Crystal, Symmetry, Theory, Remark, Net magnetic moment [μB/formula unit]
ZnCdBi₂O₆, R3, vdW-DF3-opt2, -, 0.00
InMn₂CuS₄, I-42m, TASK, -, 0.00
GaIrZr, Pnma, PBE, -, 0.00
HgCdCuAs₂O₈, P1, HSE06, another spin order may be lower, 1.00
HPC-Bi₂O₃, -, r²SCAN, -, 0.00
MnLi₂S₃, C2/m, PBE, -, 0.00
PdAg₁₆Ca₇Te₁₆, C2/m, HSEsol, -, 0.00
Ruddlesden-Popper FeSr₂O₄, -, r2SCAN+rVV10, the magnetic order is undecided, 3.80
LiRhAs, Pnma, r²SCAN, -, 0.00
HgAuAg, Ama2, r2SCAN+rVV10, -, 0.00
SnMn₂CsS₆, Cmcm, PBE, -, 5.0
Sc6PdGa2, Immm, r²SCAN, -, 0.46
CuFeC₂O₆, C2, r2SCAN+U+rVV10, -, 3.0
olivine-type CoCaGeO₄, -, r2SCAN+U, the magnetic order is undecided, 3.00
PaO2, Fm-3m, PBE, -, 0.00
Sr4Fe4O11, P4/mmm, r2SCAN+U, -, 0.00